First-principles data

Al$_{31}$Ge$_{16}$SbS$_{16}$ (space group P2, #3) by r2SCANh → volume of the unit cell 1407 Å³, number of formula units Z 1
CsCa(OH)$_{3}$ (space group R3c, #161) by r2SCAN+rVV10 → cell volume V (hexagonal axes) 627.4 Å³, number of atoms in the cell 48
Co20TaSe42 (space group R-3) by r2SCAN+rVV10 → cell volume (hexagonal axes) 3421 Å³, number of atoms in the cell 189
Rh2Sn2I (space group I4/mmm) by r2SCAN → volume of the conventional unit cell 245.9 Å³, number of formula units Z 2
Cs$_{2}$AgF$_{4}$ (space group Cmce, #64) by vdW-DF2 → volume of the unit cell (Z = 4) 640.1 Å³
ZnGaPO (space group P3, #143) by r2SCAN+rVV10 → unit cell volume 761.8 Å³, number of atoms in the cell 48
SnBi$_{2}$S$_{2}$Te$_{2}$ (space group I-4m2, #119) by PBE → volume of the unit cell 425.3 Å³, number of atoms in the cell 14, volume per atom 30.38 Å³
fergusonite LuTaO$_{4}$ (space group C2/c, #15) by PBEsol → volume of the conventional unit cell 282.2 Å³, number of atoms in the cell 24
ZnS (space group Imm2, #44) by PET-OMAD-S+D3(BJ) (machine-learned potential) → unit cell volume 74.72 Å³, number of atoms in the cell 4
La4Co2SiGe3 (space group Cm) by PBEsol → unit cell volume (20 atoms) 442.1 Å³
ZrTiSe$_{4}$ (space group C2/m, #12) by LDA → unit-cell volume 263.3 Å³, number of formula units Z 2, volume per atom 21.94 Å³
Tl$_{3}$AsCl$_{6}$ (space group P2$_{1}$/c, #14) by r2SCAN+rVV10 → cell volume V (20 atoms) 577.6 Å³, volume per atom 28.88 Å³
Al$_{2}$ScInN$_{4}$ (space group I-4m2, #119) by PBE → unit-cell volume 169.6 Å³, number of formula units Z 2
SrY$_{4}$Te$_{5}$ (space group R-3m, #166) by PBEsol → unit cell volume (hexagonal axes) 883.1 Å³, number of formula units Z 3
MgCd2HgS4 (space group Cm) by MACE-MPA-0+D3(BJ) (machine-learned potential) → cell volume V 395.4 Å³, number of formula units Z 2
La2Rh3AlSi4 (space group P-4m2) by r2SCAN → unit cell volume (Z = 1) 179.5 Å³, volume per atom 17.95 Å³